DFT results

| compound | space group | functional | result |
|---|---|---|---|
| orthorhombic TiHfMoC3 | #44 | GGA-PBEsol | cell volume per atom 11 Å³/atom |
| monoclinic ZrPtZn11 | #12 | r²SCAN | interband imaginary permittivity ε″ at 3 eV 22; interband imaginary permittivity ε″ at 5 eV 6.6 |
| orthorhombic LiUNpSe4 | #74 | HSE06 | calculated minimum direct energy gap 1.30 eV |
| BaAl2S4 | P4/nbm | r²SCAN+rVV10 shifted to the HSE06 gap | long-wavelength index of refraction 2.06; electronic part of the relative permittivity (εel) 4.24; n at 589 nm 2.11; long-wavelength Δn 0.036; birefringence Δn at 589 nm 0.039; Abbe's number 27 |
| tetragonal IrAu3Zn4 | #123 | r²SCAN | mean Ir Bader volume 18.4 Å^3; mean Au Bader volume 19.6 Å^3; mean Zn Bader volume 10.8 Å^3 |
| Rb2InAt6O18 | R-3 | HSE06 | calculated bandgap Eg for a single spin orientation 3.99 eV |
| rhombohedral RhGeTe3 | #148 | r²SCAN+rVV10 | E(VB) − E(VB−1) 0.16 eV |
| C4H20MnN4O18V6 | P-1 | r²SCAN+U+rVV10 | Vzz(Mn) 1.80 ×10²¹ V/m²; quadrupole asymmetry parameter for manganese 0.78; size of the Mn NMR quadrupolar coupling CQ 14.4 MHz; highest Mn NQR frequency 3.94 MHz |